Calculated properties

GeSSe [P3m1] was studied in DFT (LDA), where its volume of the unit cell equals 60.15 Å³ and its number of atoms in the cell equals 3.

K₃Li₂CuF₈ [P3̄m1] was studied in DFT (r2SCAN), where its unit-cell volume equals 196.1 Å³, its number of formula units Z equals 1 and its volume per atom equals 14.01 Å³.

In₂Ga₃BSb₆ [Pmm2] was studied in hybrid DFT (HSE06), where its unit cell volume (12 atoms) equals 345.4 Å³.

InGaAl4Te6 [Cm] was studied in PET-OMAD-S+D3(BJ) (machine-learned potential), where its volume of the unit cell (24 atoms) equals 692.2 Å³.

Within MACE-MPA-0 (machine-learned potential), SrZrPd₄Ga₄ [P4mm] is found to have a cell volume (Z = 1) of 188.3 Å³.

ZrPtSi [Pnma] was studied in MACE-MPA-0 (machine-learned potential), where its cell volume V (12 atoms) equals 199.1 Å³ and its volume per atom equals 16.59 Å³.

ThBrCl [P2₁/m] was studied in r²SCAN+D3(BJ), where its unit-cell volume (Z = 2) equals 168.0 Å³ and its volume per atom equals 28.01 Å³.

defect chalcopyrite HgGa₂S₄ was studied in r²SCANh, where its volume of the conventional unit cell equals 318.8 Å³, its number of atoms in the cell equals 14 and its volume per atom equals 22.77 Å³.

Within r²SCAN+U+rVV10, Cs2BaMnBr6 [Fm-3m] is found to have a unit cell volume of 1529 Å³ and a number of formula units Z of 4.

C15 YIr2 [Fd-3m] was studied in DFT-PBE, where its unit-cell volume equals 435.6 Å³, its number of formula units Z equals 8 and its volume per atom equals 18.15 Å³.

Within DFT (r2SCAN), NaTl₃Mo₂O₈ [P3̄m1] is found to have a volume of the conventional unit cell (14 atoms) of 248.5 Å³.

Heusler TiNi₂In was studied in SOGGA, where its unit cell volume (Z = 4) equals 218.2 Å³.

KLiS [P-6m2] was studied in DFT-PBE, where its volume of the conventional unit cell equals 70.26 Å³, its number of formula units Z equals 1 and its volume per atom equals 23.42 Å³.

Co₂Ni₃Si₁₀ [Immm] was studied in GFN1-xTB (tight binding), where its volume of the conventional unit cell (Z = 2) equals 428.9 Å³ and its volume per atom equals 14.30 Å³.

Within r²SCAN+rVV10, HfTiS₂Se₂ [P3m1] is found to have a volume of the unit cell of 271.3 Å³ and a number of formula units Z of 2.

Within DFT (r2SCAN), Nb₅W₄Mn [P4/mmm] is found to have a unit cell volume (Z = 1) of 165.6 Å³.

Within DFT (r2SCAN), LaZnSn [P6₃/mmc] is found to have a unit cell volume of 315.6 Å³, a number of atoms in the cell of 12 and a volume per atom of 26.30 Å³.

Within HSEsol, KB₆ [Pm3̄m] is found to have a cell volume V of 73.57 Å³, a number of formula units Z of 1 and a volume per atom of 10.51 Å³.

RbAlPH [P6₃mc] was studied in optPBE-vdW, where its volume of the unit cell (Z = 2) equals 177.1 Å³.

Within PET-OMAD-S (machine-learned potential), HfZr₂N₃ [Immm] is found to have a volume of the unit cell (Z = 2) of 139.7 Å³.

ZnAs₂ [I4₁22] was studied in hybrid DFT (HSE06), where its conventional cell volume (Z = 4) equals 259.8 Å³ and its volume per atom equals 21.65 Å³.

Within r²SCAN+rVV10, CsK2Ag3Sb2 [R-3m] is found to have a cell volume (hexagonal axes, 24 atoms) of 761.3 Å³.

Hf₃ZrIr₄Sb₄ [P4̄2m] was studied in PET-OMat-S (machine-learned potential), where its volume of the conventional unit cell equals 261.2 Å³ and its number of formula units Z equals 1.

Cs₂Sm₄O₇ [R32] was studied in DFT (r2SCAN), where its unit-cell volume (hexagonal axes) equals 1070 Å³ and its number of formula units Z equals 3.

C₈H₁₂P₄ [P1̄] was studied in PET-MAD-S 1.6+D3(BJ) (machine-learned potential), where its unit cell volume (Z = 1) equals 289.8 Å³.

Cu₈SnSi [P4/m] was studied in DFT-PBEsol, where its conventional cell volume equals 123.7 Å³, its number of atoms in the cell equals 10 and its volume per atom equals 12.37 Å³.

Within MACE-MPA-0 (machine-learned potential), Cs₂ScO₆Cl [Fm3̄m] is found to have a unit cell volume of 620.5 Å³, a number of atoms in the cell of 40 and a volume per atom of 15.51 Å³.

Within r²SCAN+D4, CuGaTe₂ [R3̄m] is found to have a cell volume (hexagonal axes, 12 atoms) of 266.7 Å³.

MoO2 [Pnma] was studied in r²SCAN+U, where its volume of the conventional unit cell equals 428.8 Å³, its number of formula units Z equals 12 and its volume per atom equals 11.91 Å³.

Gd₂O₃ [P6/mmm] was studied in rigid-ion Morse (force field), where its unit cell volume (5 atoms) equals 98.48 Å³.

Within DFT-PBE, Sr2Fe3Au6 [R-3c] is found to have a unit cell volume (hexagonal axes, 66 atoms) of 1347 Å³.

Within PBE+U, KCoFe₃O₇ [P3] is found to have a unit-cell volume (Z = 1) of 160.9 Å³ and a volume per atom of 13.41 Å³.